{"formula": "ZrTiAl", "sg": "P6_3/mmc, no. 194", "xc": "r2SCAN meta-GGA", "NN Ti–Al separation [Å]": 2.70, "shortest Zr–Zr bond length [Å]": 2.93}
{"formula": "Ru7Al", "sg": "Fmm2, no. 42", "xc": "MACE-MPA-0 (machine-learned potential)", "ΔEf [eV atom⁻¹]": -0.06}
{"formula": "manganese aluminum", "sg": "P4/mmm, no. 123", "case": "spins up-up-down", "lab value": "MnAl (τ, P4/mmm): ordered moment 1.94 μB (for Mn)", "xc": "MS-B86bl", "electronic density of states near the Fermi level (within about 0.4 eV) [states/eV per atom]": 0.574, "spin polarization near EF [%]": 4.72, "largest local magnetic moment (spin contribution) [μB]": 3.169}
{"formula": "NbRhPtZn", "sg": "I-4m2, no. 119", "xc": "r2SCAN meta-GGA", "V/N [Å³/atom]": 14.9}
{"formula": "SrLuCuS3", "sg": "Cmcm, no. 63", "case": "interstitial H atom", "xc": "r²SCAN with HSE06 band edges", "luminescence band width at room temperature for capture of a hole by the defect with charge -1 [eV]": 0.50}
{"formula": "Y8Zn2S", "sg": "C2/m, no. 12", "xc": "r2SCAN meta-GGA", "electron occupation of the 4d subshell per yttrium atom": 2.1, "occupied Y 4d band center relative to the Fermi level [eV]": -1.19, "electron occupation of the 3d subshell per zinc atom": 9.9, "occupied Zn 3d band center relative to the Fermi level [eV]": -7.15, "electron occupation of the 3p subshell per sulfur atom": 4.6, "occupied S 3p band center relative to the Fermi level [eV]": -4.99}
{"formula": "Y5Ru19P12", "sg": "P-62m, no. 189", "xc": "r2SCAN meta-GGA", "elastic modulus c11 [GPa]": 343, "elastic modulus c12 [GPa]": 196, "elastic modulus c13 [GPa]": 154, "elastic modulus c33 [GPa]": 321, "elastic modulus c44 [GPa]": 122}
{"formula": "K3Cd2Cl7", "sg": "I4/mmm, no. 139", "xc": "r²SCAN+rVV10", "in-plane electron effective mass m*ab [m_e]": 0.36, "me* along c [m_e]": 1.9}